Computed values

* YPt$_{5}$ in F$\bar{4}$3m, no. 216: r²SCAN D$_{calc}$ 16.95 g/cm^3, mean distance to the closest neighbouring atom 2.784 angstrom, a-axis length 7.472 angstrom, average distance from the Pt site to its first coordination shell 2.837 angstrom
* La3Ir3O11 in Pn-3: r²SCAN D$_{calc}$ 9.06 g/cm^3, decomposition energy (negative if stable) -14 meV per atom, cohesive energy per atom 5.99 eV atom⁻¹, density of states at the Fermi level 0.24 per eV per atom
* Mn3C in Pnma: r²SCAN D$_{calc}$ 6.84 g/cm^3, decomposition energy (negative if stable) 98 meV per atom, cohesive energy per atom 4.30 eV atom⁻¹, density of states at the Fermi level 0.54 per eV per atom [expt.: density = 7.53 g/cm³ (X-ray)]
* BaZnBiF in P4/nmm, no. 129: r2SCAN+rVV10 D$_{calc}$ 7.28 g/cm^3
* Mo2SeS3 in P-6m2: r2SCAN+rVV10 D$_{calc}$ 5.44 g/cm^3, decomposition energy (negative if stable) 9 meV per atom, cohesive energy per atom 4.91 eV atom⁻¹
* Ti$_{6}$ReMoNi$_{4}$ in I4/mmm, no. 139: r²SCAN D$_{calc}$ 7.911 g/cm^3, mean distance to the closest neighbouring atom 2.613 angstrom, a-axis length 4.393 angstrom, lattice parameter c 17.49 angstrom, mean bond length at the Mo site for 8-fold coordination 2.649 angstrom, mean bond length at the Re site for 8-fold coordination 2.649 angstrom
* Sc$_{7}$Pt$_{2}$S$_{2}$ in C2/m, no. 12: r²SCAN D$_{calc}$ 5.62 g/cm^3, decomposition energy (negative if stable) 88 meV per atom, cohesive energy per atom 5.39 eV atom⁻¹, density of states at the Fermi level 0.67 per eV per atom
* Ta$_{3}$Ru$_{8}$Al$_{3}$Sn$_{2}$ in R$\bar{3}$m, no. 166: r2SCAN+rVV10 D$_{calc}$ 11.68 g/cm^3, decomposition energy (negative if stable) 16 meV per atom, cohesive energy per atom 6.69 eV atom⁻¹, density of states at the Fermi level 0.02 per eV per atom
* amorphous tantalum hafnium oxide (Hf/(Ta+Hf) = 0.33): r2SCAN+rVV10 (remark: a learned potential made the glass) material density 7.99 g/cm^3
* Gd$_{4}$Ru$_{6}$O$_{19}$ in I23, no. 197: r²SCAN D$_{calc}$ 7.55 g/cm^3
* ordered Ba$_{0.5}$Sr$_{0.5}$Se$_{0.25}$S$_{0.25}$Te$_{0.5}$ in Pm, no. 6, superlattice with 2/2 periodicity: HSE D$_{calc}$ 4.663 g/cm^3, mean distance to the closest neighbouring atom 3.198 angstrom, a-axis length 9.406 angstrom, cell length b 4.648 angstrom, lattice parameter c 13.29 angstrom, β (conventional cell) 90.01 degrees
* Sc$_{4}$Ru$_{3}$Pd in Cmmm, no. 65: r²SCAN D$_{calc}$ 7.333 g/cm^3, mean distance to the closest neighbouring atom 2.763 angstrom